RuNbSb half-Heusler was studied in HSE06 with spin–orbit coupling, where its ratio of electrical conductivity to relaxation time at 600 K without doping equals 0.00075 ×10¹⁸ per Ω m s and its ratio of electrical conductivity to relaxation time at 900 K without doping equals 0.036 ×10¹⁸ per Ω m s.
Cd2HgSe3 [Cc, No. 9] was studied in r²SCAN with spin–orbit coupling (remark: The undoped crystal's own electrons and holes change the coefficient by 10 μV/K or more up to 10¹⁸ per cm³ at 600 K and up to 10¹⁹ at 900 K, and the second set's often at heavier doping and lower temperature too. Those values, of which some even have their sign reversed, hang on the gap, and on giving electrons and holes the same relaxation time. r2SCAN usually makes a gap too narrow. HSE06 gives these bands a gap of 0.81 eV), where its ratio of electrical conductivity to relaxation time at 300 K without doping equals 0.0010 ×10¹⁸ per Ω m s, its ratio of electrical conductivity to relaxation time at 600 K without doping equals 0.098 ×10¹⁸ per Ω m s and its ratio of electrical conductivity to relaxation time at 900 K without doping equals 0.54 ×10¹⁸ per Ω m s.
Within HSE06 with spin–orbit coupling, SnMgAg2Se4 [I-42m, No. 121] is found to have a relaxation-time-normalized electrical conductivity of the undoped crystal parallel to the a axis at 600 K of 0.00030 ×10¹⁸ per Ω m s, a relaxation-time-normalized electrical conductivity of the undoped crystal parallel to the a axis at 900 K of 0.014 ×10¹⁸ per Ω m s, a relaxation-time-normalized electrical conductivity of the undoped crystal parallel to the c axis at 600 K of 0.00025 ×10¹⁸ per Ω m s and a relaxation-time-normalized electrical conductivity of the undoped crystal parallel to the c axis at 900 K of 0.012 ×10¹⁸ per Ω m s.
Within r²SCAN with spin–orbit coupling, CaAs3 [P-1] (remark: The undoped crystal's own electrons and holes change the coefficient by 10 μV/K or more up to 10¹⁹ per cm³ at 300 K, up to 10²⁰ at 600 K and up to 10²⁰ at 900 K, and the second set's often at heavier doping and lower temperature too. Those values, of which some even have their sign reversed, hang on the overlap, and on giving electrons and holes the same relaxation time. r2SCAN can close a real gap) is found to have a σ/τ (no doping, third principal direction, T = 300 K) of 1.3 ×10¹⁸ per Ω m s, a σ/τ (no doping, third principal direction, T = 600 K) of 2.9 ×10¹⁸ per Ω m s and a σ/τ (no doping, third principal direction, T = 900 K) of 5.0 ×10¹⁸ per Ω m s.
BaGe [Cmcm, No. 63] was studied in HSE06 with spin–orbit coupling, where its relaxation-time-normalized electrical conductivity of the undoped crystal parallel to the a axis at 300 K equals 72 ×10¹⁸ per Ω m s, its relaxation-time-normalized electrical conductivity of the undoped crystal parallel to the a axis at 600 K equals 72 ×10¹⁸ per Ω m s, its relaxation-time-normalized electrical conductivity of the undoped crystal parallel to the a axis at 900 K equals 75 ×10¹⁸ per Ω m s, its ratio of b-axis electrical conductivity to relaxation time at 300 K without doping equals 16 ×10¹⁸ per Ω m s, its ratio of b-axis electrical conductivity to relaxation time at 600 K without doping equals 17 ×10¹⁸ per Ω m s and its ratio of b-axis electrical conductivity to relaxation time at 900 K without doping equals 18 ×10¹⁸ per Ω m s.
ZnSiP [C2/m, No. 12] was studied in r²SCAN with spin–orbit coupling (remark: The undoped crystal's own electrons and holes change the coefficient by 10 μV/K or more up to 10¹⁹ per cm³ at 300 K, up to 10²⁰ at 600 K and up to 10²⁰ at 900 K, and the second set's often at heavier doping and lower temperature too. Those values, of which some even have their sign reversed, hang on the overlap, and on giving electrons and holes the same relaxation time. r2SCAN can close a real gap. HSE06 gives these bands a gap of 0.37 eV), where its electrical conductivity per relaxation time σ/τ of the undoped material in its most conductive direction at 300 K equals 3.1 ×10¹⁸ per Ω m s, its electrical conductivity per relaxation time σ/τ of the undoped material in its most conductive direction at 600 K equals 7.1 ×10¹⁸ per Ω m s, its electrical conductivity per relaxation time σ/τ of the undoped material in its most conductive direction at 900 K equals 12 ×10¹⁸ per Ω m s, its second-highest principal conductivity over scattering time at 300 K without doping equals 1.5 ×10¹⁸ per Ω m s, its second-highest principal conductivity over scattering time at 600 K without doping equals 3.3 ×10¹⁸ per Ω m s and its second-highest principal conductivity over scattering time at 900 K without doping equals 5.8 ×10¹⁸ per Ω m s.
AuLa2As2O [C2/m, No. 12] was studied in HSE06 with spin–orbit coupling, where its ratio of electrical conductivity to relaxation time at 300 K without doping equals 0.012 ×10¹⁸ per Ω m s, its ratio of electrical conductivity to relaxation time at 600 K without doping equals 0.45 ×10¹⁸ per Ω m s and its ratio of electrical conductivity to relaxation time at 900 K without doping equals 1.9 ×10¹⁸ per Ω m s.
Bi2SrBa3O9 [P-3m1, No. 164] was studied in r²SCAN with spin–orbit coupling (remark: The undoped crystal's own electrons and holes change the coefficient by 10 μV/K or more up to 10¹⁸ per cm³ at 600 K and up to 10²⁰ at 900 K, and the second set's often at heavier doping and lower temperature too. Those values, of which some even have their sign reversed, hang on the gap, and on giving electrons and holes the same relaxation time. r2SCAN usually makes a gap too narrow), where its relaxation-time-normalized electrical conductivity of the undoped crystal parallel to the a axis at 600 K equals 0.022 ×10¹⁸ per Ω m s, its relaxation-time-normalized electrical conductivity of the undoped crystal parallel to the a axis at 900 K equals 0.33 ×10¹⁸ per Ω m s, its relaxation-time-normalized electrical conductivity of the undoped crystal parallel to the c axis at 600 K equals 0.016 ×10¹⁸ per Ω m s and its relaxation-time-normalized electrical conductivity of the undoped crystal parallel to the c axis at 900 K equals 0.23 ×10¹⁸ per Ω m s.
Within HSE06 with spin–orbit coupling, Ge2As2Te5 [P-3m1] is found to have a relaxation-time-normalized electrical conductivity of the undoped crystal parallel to the a axis at 300 K of 0.0032 ×10¹⁸ per Ω m s, a relaxation-time-normalized electrical conductivity of the undoped crystal parallel to the a axis at 600 K of 0.46 ×10¹⁸ per Ω m s, a relaxation-time-normalized electrical conductivity of the undoped crystal parallel to the a axis at 900 K of 3.0 ×10¹⁸ per Ω m s, a relaxation-time-normalized electrical conductivity of the undoped crystal parallel to the c axis at 300 K of 0.0017 ×10¹⁸ per Ω m s, a relaxation-time-normalized electrical conductivity of the undoped crystal parallel to the c axis at 600 K of 0.22 ×10¹⁸ per Ω m s and a relaxation-time-normalized electrical conductivity of the undoped crystal parallel to the c axis at 900 K of 1.5 ×10¹⁸ per Ω m s.
Ni4Zr3Ge4 [Immm, No. 71] was studied in HSE06 with spin–orbit coupling, where its ratio of electrical conductivity to relaxation time at 300 K without doping equals 95 ×10¹⁸ per Ω m s, its ratio of electrical conductivity to relaxation time at 600 K without doping equals 110 ×10¹⁸ per Ω m s and its ratio of electrical conductivity to relaxation time at 900 K without doping equals 120 ×10¹⁸ per Ω m s.
Pd2Sc2O7 [Fd-3m] was studied in r²SCAN with spin–orbit coupling, where its ratio of electrical conductivity to relaxation time at 900 K without doping equals 0.00046 ×10¹⁸ per Ω m s.
Within HSE06 with spin–orbit coupling, In5As3Se3 [Pmm2, No. 25] is found to have a ratio of electrical conductivity to relaxation time at 600 K without doping of 0.0012 ×10¹⁸ per Ω m s and a ratio of electrical conductivity to relaxation time at 900 K without doping of 0.033 ×10¹⁸ per Ω m s.
LiCa2C3H [P4/mbm, No. 127] was studied in r²SCAN with spin–orbit coupling, where its relaxation-time-normalized electrical conductivity of the undoped crystal parallel to the a axis at 900 K equals 0.00060 ×10¹⁸ per Ω m s and its relaxation-time-normalized electrical conductivity of the undoped crystal parallel to the c axis at 900 K equals 0.00024 ×10¹⁸ per Ω m s.
Within r²SCAN with spin–orbit coupling, C6H4N10S2Zn [C2/c, No. 15] (remark: The undoped crystal's own electrons and holes change the coefficient by 10 μV/K or more up to 10¹⁸ per cm³ at 900 K, and the second set's often at heavier doping and lower temperature too. Those values hang on the gap, and on giving electrons and holes the same relaxation time. r2SCAN usually makes a gap too narrow. HSE06 gives these bands a gap of 2.39 eV; The holes are so heavy that they may hop rather than move in bands, which the calculation assumes) is found to have a ratio of electrical conductivity to relaxation time at 900 K without doping of 0.00048 ×10¹⁸ per Ω m s.
Within r²SCAN with spin–orbit coupling, Zn4CdTe4S [Imm2, No. 44] is found to have a ratio of electrical conductivity to relaxation time at 900 K without doping of 0.00068 ×10¹⁸ per Ω m s.
Zr2TlC [P63/mmc] was studied in r²SCAN with spin–orbit coupling (remark: The undoped crystal's own electrons and holes change the coefficient by 10 μV/K or more up to 10²¹ per cm³ at 300 K, up to 10²¹ at 600 K and up to 10²¹ at 900 K, and the second set's often at heavier doping and lower temperature too. Those values hang on the overlap, and on giving electrons and holes the same relaxation time. r2SCAN can close a real gap. HSE06 gives these bands no gap), where its ratio of electrical conductivity to relaxation time at 300 K without doping equals 290 ×10¹⁸ per Ω m s, its ratio of electrical conductivity to relaxation time at 600 K without doping equals 290 ×10¹⁸ per Ω m s and its ratio of electrical conductivity to relaxation time at 900 K without doping equals 290 ×10¹⁸ per Ω m s.
Within r²SCAN with spin–orbit coupling, HgMgTe2 [R3m, No. 160] (remark: The undoped crystal's own electrons and holes change the coefficient by 10 μV/K or more up to 10¹⁸ per cm³ at 600 K and up to 10¹⁹ at 900 K, and the second set's often at heavier doping and lower temperature too. Those values, of which some even have their sign reversed, hang on the gap, and on giving electrons and holes the same relaxation time. r2SCAN usually makes a gap too narrow. HSE06 gives these bands a gap of 0.74 eV) is found to have a relaxation-time-normalized electrical conductivity of the undoped crystal parallel to the a axis at 300 K of 0.00034 ×10¹⁸ per Ω m s, a relaxation-time-normalized electrical conductivity of the undoped crystal parallel to the a axis at 600 K of 0.057 ×10¹⁸ per Ω m s, a relaxation-time-normalized electrical conductivity of the undoped crystal parallel to the a axis at 900 K of 0.40 ×10¹⁸ per Ω m s, a relaxation-time-normalized electrical conductivity of the undoped crystal parallel to the c axis at 300 K of 0.00015 ×10¹⁸ per Ω m s, a relaxation-time-normalized electrical conductivity of the undoped crystal parallel to the c axis at 600 K of 0.027 ×10¹⁸ per Ω m s and a relaxation-time-normalized electrical conductivity of the undoped crystal parallel to the c axis at 900 K of 0.19 ×10¹⁸ per Ω m s.
Within HSE06 with spin–orbit coupling, Hf2TiNi2Pd2As4 [Pm] is found to have a ratio of electrical conductivity to relaxation time at 300 K without doping of 15 ×10¹⁸ per Ω m s, a ratio of electrical conductivity to relaxation time at 600 K without doping of 18 ×10¹⁸ per Ω m s and a ratio of electrical conductivity to relaxation time at 900 K without doping of 22 ×10¹⁸ per Ω m s.
Within HSE06 with spin–orbit coupling, GaRh2Nb2Sb [I-42d, No. 122] is found to have a ratio of electrical conductivity to relaxation time at 600 K without doping of 0.00096 ×10¹⁸ per Ω m s and a ratio of electrical conductivity to relaxation time at 900 K without doping of 0.035 ×10¹⁸ per Ω m s.
Within HSE06 with spin–orbit coupling, BeCu2GeS4 [I-42m, No. 121] is found to have a relaxation-time-normalized electrical conductivity of the undoped crystal parallel to the a axis at 900 K of 0.00090 ×10¹⁸ per Ω m s and a relaxation-time-normalized electrical conductivity of the undoped crystal parallel to the c axis at 900 K of 0.00041 ×10¹⁸ per Ω m s.
Mg3Sb2 [P-3m1, No. 164] was studied in r²SCAN with spin–orbit coupling (remark: The undoped crystal's own electrons and holes change the coefficient by 10 μV/K or more up to 10¹⁸ per cm³ at 600 K and up to 10¹⁹ at 900 K, and the second set's often at heavier doping and lower temperature too. Those values, of which some even have their sign reversed, hang on the gap, and on giving electrons and holes the same relaxation time. r2SCAN usually makes a gap too narrow. HSE06 gives these bands a gap of 0.48 eV), where its ratio of electrical conductivity to relaxation time at 300 K without doping equals 0.00024 ×10¹⁸ per Ω m s, its ratio of electrical conductivity to relaxation time at 600 K without doping equals 0.072 ×10¹⁸ per Ω m s and its ratio of electrical conductivity to relaxation time at 900 K without doping equals 0.62 ×10¹⁸ per Ω m s.
Within r²SCAN with spin–orbit coupling, Sc2YN3 [P-3m1, No. 164] (remark: The undoped crystal's own electrons and holes change the coefficient by 10 μV/K or more up to 10¹⁹ per cm³ at 600 K and up to 10²⁰ at 900 K, and the second set's often at heavier doping and lower temperature too. Those values, of which some even have their sign reversed, hang on the gap, and on giving electrons and holes the same relaxation time. r2SCAN usually makes a gap too narrow. HSE06 gives these bands a gap of 0.90 eV) is found to have a ratio of electrical conductivity to relaxation time at 300 K without doping of 0.0026 ×10¹⁸ per Ω m s, a ratio of electrical conductivity to relaxation time at 600 K without doping of 0.25 ×10¹⁸ per Ω m s and a ratio of electrical conductivity to relaxation time at 900 K without doping of 1.5 ×10¹⁸ per Ω m s.
Within HSE06 with spin–orbit coupling, rucklidgeite (Bi2PbTe4) [R-3m, No. 166] is found to have a ratio of electrical conductivity to relaxation time at 300 K without doping of 0.28 ×10¹⁸ per Ω m s, a ratio of electrical conductivity to relaxation time at 600 K without doping of 1.9 ×10¹⁸ per Ω m s and a ratio of electrical conductivity to relaxation time at 900 K without doping of 4.3 ×10¹⁸ per Ω m s.
Ga3Ir [P42/mnm, No. 136] was studied in r²SCAN with spin–orbit coupling (remark: The undoped crystal's own electrons and holes change the coefficient by 10 μV/K or more up to 10²⁰ per cm³ at 300 K, up to 10²⁰ at 600 K and up to 10²¹ at 900 K, and the second set's often at heavier doping and lower temperature too. Those values, of which some even have their sign reversed, hang on the gap, and on giving electrons and holes the same relaxation time. HSE06 gives these bands no gap), where its ratio of electrical conductivity to relaxation time at 300 K without doping equals 1.3 ×10¹⁸ per Ω m s, its ratio of electrical conductivity to relaxation time at 600 K without doping equals 4.0 ×10¹⁸ per Ω m s and its ratio of electrical conductivity to relaxation time at 900 K without doping equals 8.2 ×10¹⁸ per Ω m s.